triclinic SnHg<sub>2</sub>GeAs<sub>3</sub>P in P1, triclinic
functional: r²SCAN
conventional cell volume: 209.2 Å³
number of formula units Z: 1

orthorhombic WO<sub>3</sub> in Cmcm, orthorhombic
functional: PET-OMAD-S (machine-learned potential)
conventional cell volume (Z = 4): 223.3 Å³

CdGePAs in P1
functional: PBEsol
conventional cell volume: 376.2 Å³
number of formula units Z: 4

CoAg4 in P-1
functional: SevenNet-0 (machine-learned potential)
conventional cell volume (5 atoms): 83.88 Å³

epsilon-TiH2 in I4/mmm
functional: PET-OMAD-S (machine-learned potential)
conventional cell volume (6 atoms): 41.68 Å³

monoclinic Bi<sub>3</sub>In<sub>4</sub>SbS<sub>12</sub> in Pm, monoclinic
functional: r²SCAN
conventional cell volume (20 atoms): 490.9 Å³

rhombohedral ZnTi<sub>2</sub> in R3m, rhombohedral
functional: r²SCAN+D4
conventional cell volume (hexagonal axes): 147.8 Å³
number of atoms in the cell: 9
volume per atom: 16.42 Å³

Ca3PbCdS5 in Cm
functional: r²SCAN
conventional cell volume (20 atoms): 467.2 Å³

NaGaSi2O6 in C2/c
functional: r²SCAN+rVV10
conventional cell volume: 414.0 Å³
number of formula units Z: 4
volume per atom: 10.35 Å³

tetragonal RuCu<sub>8</sub> in I4/mmm, tetragonal
functional: MACE-MPA-0 (machine-learned potential)
conventional cell volume (18 atoms): 221.6 Å³
volume per atom: 12.31 Å³

monoclinic InSiTe<sub>2</sub>S in C2, monoclinic
functional: HSE06+D3(BJ)
conventional cell volume (20 atoms): 528.5 Å³
volume per atom: 26.43 Å³

monoclinic PaLa<sub>2</sub>Li<sub>3</sub>Se<sub>6</sub> in C2/m, monoclinic
functional: r²SCAN+rVV10
conventional cell volume: 594.7 Å³
number of formula units Z: 2

Nb5Mn3 in P4/mmm
functional: LDA
conventional cell volume (Z = 1): 115.8 Å³
volume per atom: 14.48 Å³

trigonal Rh<sub>9</sub>TiZr<sub>2</sub> in P-3m1, trigonal
functional: PBEsol
conventional cell volume: 174.1 Å³
number of formula units Z: 1
volume per atom: 14.50 Å³

Li3B4N4 in Immm
functional: r²SCAN+rVV10
conventional cell volume: 189.9 Å³
number of formula units Z: 2
volume per atom: 8.630 Å³

Li3NbO4 in Fmm2
functional: r²SCAN+rVV10
conventional cell volume: 283.5 Å³
number of atoms in the cell: 32
volume per atom: 8.860 Å³